Computed values

| Crystal | Space group | Functional | Calculated E$_{onset}$ − E$_{g}$ [eV] | Photon energy hν at the 10 per micron onset of direct absorption [eV] | α at 589 nm (direct transitions only) [per μm] | η$_{max}$ of an ideal 0.5 μm thick solar cell (direct transitions only) [%] |
|---|---|---|---|---|---|---|
| Bi2 Se6 Tl2 U1 | C2/m, #12 | r²SCAN+rVV10 shifted to the HSE06 gap | 0.12 | 2.88 | 1.8 | 13.2 |
| Co1 Cu1 O4 Pd1 | Imma, #74 | r²SCAN+U shifted to the HSE06 gap | 0.41 | 1.60 | 52 | 20.9 |
| F3 N2 P1 Sr6 | C2/m, #12 | r²SCAN shifted to the HSE06 gap | 0.25 | 2.88 | 0.22 | 16.4 |
| Bi1 K2 Sc1 Te4 | P2/m, #10 | r²SCAN+rVV10 shifted to the HSE06 gap | 0.02 | 2.34 | 0.00 | 19.0 |
| Cu2 La1 O4 | I4$_{1}$/a, #88 | r²SCAN shifted to the HSE06 gap | 0.00 | 1.96 | 26 | 27.2 |
| Cs1 O8 Ti1 W2 | C2/m, #12 | r²SCAN+U shifted to the HSE06 gap | 0.39 | 3.28 | 0.00 | 10.1 |
| Ba3CaP2Cl2 | Cm | r²SCAN+rVV10 shifted to the HSE06 gap | 0.07 | 2.43 | 3.6 | 22.3 |
| Br1 Cl3 Cs2 Sn1 | I4mm, #107 | r²SCAN+rVV10 shifted to the HSE06 gap | 0.00 | 2.62 | 9.2 | 23.1 |
| Li4CrVO6 | C2 | r²SCAN+U shifted to the HSE06 gap | 0.06 | 2.64 | 0.00 | 10.3 |
| Bi2 Ca4 O1 | I4/mmm, #139 | r²SCAN shifted to the HSE06 gap with spin–orbit coupling | 0.34 | 1.96 | 13 | 20.6 |
| BaV(PO4)2 | P-1 | r²SCAN+U shifted to the HSE06 gap | 0.18 | 4.13 | 0.00 | 5.6 |
| O4 Rh1 Sb1 | I4$_{1}$md, #109 | r²SCAN shifted to the HSE06 gap | 0.65 | 3.10 | 0.00 | 7.7 |
| Ca4 O11 Ti4 | Pm, #6 | r²SCAN+U shifted to the HSE06 gap | 0.08 | 1.17 | 11 | 28.0 |
| AlCr3VS8 | R3m | r²SCAN shifted to the HSE06 gap | 0.00 | 1.68 | 4.5 | 31.9 |
| ordered Sr$_{0.75}$Ca$_{0.25}$Po | Cmmm, #65 | r²SCAN+rVV10 shifted to the HSE06 gap | 0.52 | 3.13 | 0.00 | 7.0 |
| Bi1 Cr1 O4 | Cmcm, #63 | r²SCAN+U shifted to the HSE06 gap | 0.16 | 3.77 | 0.00 | 11.5 |
| Ag1 Ce2 Li3 Se6 | C2/m, #12 | r²SCAN shifted to the HSE06 gap | 0.16 | 1.63 | 24 | 28.0 |
| Ba2 Cu2 S3 | C2/m, #12 | r²SCAN+rVV10 shifted to the HSE06 gap | 0.58 | 2.67 | 1.2 | 14.3 |
| Ag2 Ba1 Ge1 S3 Te1 | P1, #1 | r²SCAN+rVV10 shifted to the HSE06 gap | 1.03 | 2.95 | 0.51 | 13.2 |
| Au1 Bi1 S2 | Pm, #6 | r²SCAN shifted to the HSE06 gap with spin–orbit coupling | 0.26 | 1.66 | 24 | 22.8 |
| B1 F4 Hg1 In1 | C2/m, #12 | r²SCAN+rVV10 shifted to the HSE06 gap | 1.18 | 2.35 | 0.85 | 11.5 |
| CdAt | P-3m1 | r²SCAN+rVV10 shifted to the HSE06 gap | 0.10 | 2.85 | 2.3 | 26.5 |
| Rb3 Se1 Te3 V1 | R3m, #160 | r²SCAN+rVV10 shifted to the HSE06 gap | 0.02 | 1.91 | 18 | 30.8 |
| Bi1 Cr1 O6 Sb1 | P4$_{2}$nm, #102 | r²SCAN+U shifted to the HSE06 gap | 0.13 | 1.02 | 5.4 | 25.3 |